{"compound": "FePdRhGe", "space_group": "F-43m", "method": "LDA", "remark": "doubtful: it includes the strain energy of another functional's geometry", "ΔHf [eV atom⁻¹]": -0.15}
{"compound": "Al2In2P2AsSb", "space_group": "P1", "method": "HSE06", "ΔHf [eV atom⁻¹]": -0.43}
{"compound": "Li2CoO2", "space_group": "P-3m1", "method": "HSE06", "ΔHf [eV atom⁻¹]": -1.73}
{"compound": "BiSbCl6", "space_group": "P1", "method": "r2SCAN+rVV10", "ΔHf [eV atom⁻¹]": -1.12}
{"compound": "Ba6TeSe2S3", "space_group": "C2/m", "method": "r2SCAN+rVV10", "ΔHf [eV atom⁻¹]": -2.35}
{"compound": "Mn3As2O8", "space_group": "P-1", "observed": "Mn3As2O8 (phase not stated): formation enthalpy -2366.3 kJ/mol, or -1.8865 eV/atom (single crystal, 298.15 K)", "method": "r2SCAN+rVV10", "remark": "not the ground state; doubtful: it includes the strain energy of another functional's geometry", "ΔHf [eV atom⁻¹]": -1.73}
{"compound": "Li2HgSnS2Te2", "space_group": "C2", "method": "PBEsol", "ΔHf [eV atom⁻¹]": -0.59}
{"compound": "CaIn2", "space_group": "R-3m", "method": "r²SCAN", "ΔHf [eV atom⁻¹]": -0.31}